{"formula": "NaBiNiO4", "sg": "Imma", "xc": "r2SCAN+U", "formation energy [eV/atom]": -1.30}
{"formula": "hexagonal Sc5MgAl3", "sg": "P63/mcm", "xc": "r2SCAN meta-GGA", "formation energy [eV/atom]": -0.36}
{"formula": "cubic HfAuIn", "sg": "F-43m", "xc": "HSE06+SOC", "undoped Seebeck coefficient (300 K) [μV/K]": -472, "undoped Seebeck coefficient (600 K) [μV/K]": -258, "undoped Seebeck coefficient (900 K) [μV/K]": -189}
{"formula": "tetragonal Ba2CuScO4", "sg": "P4/mmm", "xc": "r2SCAN+U+rVV10", "volume [Å³/atom]": 16.8}
{"formula": "LaNbO4", "sg": "I41/a", "case": "holes", "xc": "HSE06+SOC", "Seebeck coefficient at 600 K (doping 1e+18 per cm³) [μV/K]": 829, "Seebeck coefficient at 600 K (doping 1e+19 per cm³) [μV/K]": 631, "Seebeck coefficient at 600 K (doping 1e+20 per cm³) [μV/K]": 432, "Seebeck coefficient at 600 K (doping 1e+21 per cm³) [μV/K]": 234}
{"formula": "rhombohedral Ca2NiTiO6", "sg": "R-3", "xc": "r2SCAN+U", "vibrational free energy (50 K) [meV/atom]": 66, "vibrational free energy (100 K) [meV/atom]": 65, "vibrational free energy (200 K) [meV/atom]": 57, "vibrational free energy (298 K) [meV/atom]": 42, "vibrational free energy (600 K) [meV/atom]": -41, "vibrational free energy (1000 K) [meV/atom]": -207}
{"formula": "monoclinic RaZr(PO4)2", "sg": "C2/m", "xc": "r2SCAN meta-GGA", "nearest neighbours (P–O) [Å]": 1.51, "nearest neighbours (Zr–O) [Å]": 2.03, "nearest neighbours (Ra–O) [Å]": 2.92}
{"formula": "orthorhombic Li3AlF6", "sg": "Pna21", "case": "aluminum self-interstitial", "xc": "r2SCAN with HSE06 band edges", "remark": "further charges may be stable", "transition level above valence band (-2/-3) [eV]": 10.29, "transition level below conduction band (-2/-3) [eV]": 0.41}